First-principles data

crystal; functional; valence band offset E_v(InP0.5625Sb0.4375) − E_v(Cd0.125Mg0.875Se0.5625Te0.4375) [eV]; calculated E_g(InP0.5625Sb0.4375) [eV]; calculated E_g(Cd0.125Mg0.875Se0.5625Te0.4375) [eV]
InP0.5625Sb0.4375/Cd0.125Mg0.875Se0.5625Te0.4375 on InAs(110); HSE06 + spin-orbit coupling; 1.278; 0.540; 2.660